InZrRu2 (space group Fm-3m)
functional: r²SCAN
colour parameter L*: 74
CIELAB red-green coordinate a*: 12
b*: 2
colour coordinate C* (CIELAB): 12

LaBa2S3 (space group P-3m1)
functional: r2SCAN+rVV10
colour parameter L*: 31
CIELAB red-green coordinate a*: 16
b*: -13
colour coordinate C* (CIELAB): 21

GaInZn2La2 (space group P3m1)
functional: r²SCAN
colour parameter L*: 79
CIELAB red-green coordinate a*: 2
b*: -5
colour coordinate C* (CIELAB): 6

Sr3Cu2As4 (space group C2/m)
functional: r²SCAN
colour parameter L*: 72
CIELAB red-green coordinate a*: -1
b*: 1
colour coordinate C* (CIELAB): 1